Simulation summary

| compound | case | functional | remark | result |
|---|---|---|---|---|
| Y in place of Ni at the interface of NiSi0.5Ge0.5(010) on Si0.5Ge0.5(001) | 1.62×10¹⁴ per cm² | r2SCAN | another sort of site lies lower; a lone dopant may differ; an idealized interface; this method failed its lab check | dopant energy on the Ge sublattice deep inside Si₀.₅Ge₀.₅, relative to the primary interface site 2.37 eV; substitutional impurity energy on the germanium site in the second atomic plane of NiSi₀.₅Ge₀.₅, referenced to the principal interface site -0.60 eV; substitutional impurity energy on the nickel site in the second atomic plane of NiSi₀.₅Ge₀.₅, referenced to the principal interface site 0.00 eV; dopant energy on the Ni sublattice deep inside NiSi₀.₅Ge₀.₅, relative to the primary interface site 1.89 eV; dopant energy on the Ge sublattice deep inside NiSi₀.₅Ge₀.₅, relative to the primary interface site 0.30 eV |
| interstitial Cu at the sevenfold CoSi₂(001)/Si(001) interface | 1.69×10¹⁴ atoms/cm² | r2SCAN | another sort of site lies lower; the contact is strongly strained; a lone dopant may differ; an idealized interface; this method failed its lab check | energy difference, interstitial in the Si interior minus principal interface site 1.83 eV; interstitial site energy at the interface, referenced to the main interface site 0.00 eV; relative energy when substituting for Co in the first CoSi₂ atomic layer (main interface site = 0) -0.40 eV; dopant energy on the Co sublattice deep inside CoSi₂, relative to the primary interface site 0.05 eV; interstitial energy in the CoSi₂ interior with respect to the main interface site 1.28 eV |
| arsenic replacing silicon at the interface between Er₃Si₅(112̄1) and Si(001) | 1.69×10¹⁴ atoms/cm² | HSE06 | a lone dopant may differ; an idealized interface; the same calculation in r2SCAN failed its lab check | energy change on moving the impurity from the main interface site to a substitutional site in the silicon interior 1.39 eV; energy for Si-site substitution in the third atomic layer of Si with respect to the main interfacial site 0.87 eV; relative energy when substituting for Si in the first Er₃Si₅ atomic layer (main interface site = 0) 0.00 eV; solute energy measured from the principal interface site (substitutional for Si, third Er₃Si₅ atomic plane) 0.00 eV; dopant energy on the Si sublattice deep inside Er₃Si₅, relative to the primary interface site 0.53 eV |
| In₀.₂₅Ga₀.₇₅As/GaAs(001) heterojunction with an interfacial H interstitial | 1.56×10¹⁴ atoms/cm² | r2SCAN | - | interstitial energy in the GaAs interior with respect to the main interface site 0.12 eV; interstitial site energy at the interface, referenced to the main interface site 0.00 eV; interstitial energy in the In₀.₂₅Ga₀.₇₅As interior with respect to the main interface site -0.06 eV |